Q: What does r2SCAN give for RbLiCuPO4 (P32)?
A: The ρ is 3.81 g/cm³, the E_hull (compound itself excluded from the hull) is 124 meV/atom and the cohesive energy per atom is 4.64 eV per atom.

Q: What does r²SCAN+rVV10 give for Hf4BN3 (Pm-3m)?
A: The ρ is 13.24 g/cm³, the E_hull (compound itself excluded from the hull) is -1 meV/atom, the cohesive energy per atom is 7.67 eV per atom and the DOS at EF is 0.26 per eV per atom.